Compound & Symmetry & Functional & Remark & Result \\
\hline
Pt2InSb & Pmmn & r2SCAN & - & magnetic moment per formula unit 0.00 μB \\
Sr$_{2}$CuO$_{2}$Br & R$\bar{3}$m & r2SCAN+rVV10 & - & net magnetic moment per f.u. 0.00 μB \\
LaMnFeCrN$_{4}$ & P4/nmm & r2SCAN & the magnetic order is undecided & total spin moment per formula unit 0.00 μB \\
Fe$_{5}$CoPdPt$_{3}$ & Pmm2 & r2SCAN+rVV10 & another spin order may be lower & magnetic moment per formula unit 19.07 μB \\